DFT results

r2SCAN+rVV10 run on rhombohedral Ir₂Se₃ (iridium(III) selenide) in R-3m finished: DOS near E_F (about ±0.2 eV) = 0.724 states/eV per atom
r2SCAN run on trigonal intermetallic IrPt₂Al₂ in P-3m1, under 10 GPa finished: DOS near E_F (about ±0.2 eV) = 0.216 states/eV per atom
HSE06 run on trigonal VTiSiC₃ in P3m1 finished: DOS near E_F (about ±0.2 eV) = 0.257 states/eV per atom
r2SCAN run on Si5C in P3m1, +0.8% biaxial strain in the (0001) plane finished: DOS near E_F (about ±0.2 eV) = 0.049 states/eV per atom, strain energy = 1.411 meV per atom, avg. in-plane stress (+ = tension) = 1.743 GPa
MS1 run on PtNi2Ga in I-4m2, at 5 GPa finished: DOS near E_F (about ±0.2 eV) = 1.286 states/eV per atom, mean carrier speed at the Fermi energy = 2.201 10⁵ m/s
r2SCAN run on rhombohedral intermetallic Ca₄Zn₂Al in R-3m finished: DOS near E_F (about ±0.2 eV) = 0.712 states/eV per atom
LDA run on HfPdAl2 in P4/mmm finished: DOS near E_F (about ±0.2 eV) = 0.422 states/eV per atom, mean carrier speed at the Fermi energy = 6.047 10⁵ m/s
N12 run on AgGaSi5 in P4/mmm, on the lattice of AgGaAl5 finished: DOS near E_F (about ±0.2 eV) = 0.405 states/eV per atom
TPSS run on tetragonal nickel palladium silicide (NiPdSi) in P4/nmm finished: DOS near E_F (about ±0.2 eV) = 0.136 states/eV per atom
HSE06 run on orthorhombic intermetallic SrIrNi in Imma finished: DOS near E_F (about ±0.2 eV) = 0.452 states/eV per atom
PBEsol run on Ru2Al3 in I4/mmm, -1.5% biaxial strain in the (001) plane, other dimensions held finished: DOS near E_F (about ±0.2 eV) = 0.277 states/eV per atom, strain energy = 9.543 meV per atom, avg. in-plane stress (+ = tension) = -7.619 GPa
vdW-DF2 run on VPt in P4/mmm, +4.5% biaxial strain in the (100) plane finished: DOS near E_F (about ±0.2 eV) = 1.082 states/eV per atom, mean carrier speed at the Fermi energy = 3.409 10⁵ m/s, strain energy = 74.95 meV per atom, avg. in-plane stress (+ = tension) = 15.86 GPa
PBEsol run on Fe2CoGe in F-43m, +2% uniaxial strain along [001] finished: DOS near E_F (about ±0.2 eV) = 0.527 states/eV per atom, mean carrier speed at the Fermi energy = 3.512 10⁵ m/s, spin polarization P close to the Fermi level = 17.04 %, maximum local spin moment = 2.675 μB, strain energy = 1.659 meV per atom, uniaxial normal stress (compression negative) = 2.150 GPa
LDA run on tetragonal intermetallic Ta₄FeZn in P4/mmm finished: DOS near E_F (about ±0.2 eV) = 0.955 states/eV per atom
PBEsol run on tetragonal LuFeNO in P4/mmm finished: DOS near E_F (about ±0.2 eV) = 0.654 states/eV per atom, mean carrier speed at the Fermi energy = 2.572 10⁵ m/s, spin polarization P close to the Fermi level = -70.87 %, Hill shear modulus = 106.1 GPa, VRH-averaged elastic modulus E = 264.4 GPa, elastic constant C11 = 279.6 GPa
LDA run on tetragonal strontium palladium phosphide (SrPdP) in I4₁md, uniaxial strain ∥ [100]: -1.5% finished: DOS near E_F (about ±0.2 eV) = 0.411 states/eV per atom, strain energy = 1.460 meV per atom, uniaxial normal stress (compression negative) = -1.451 GPa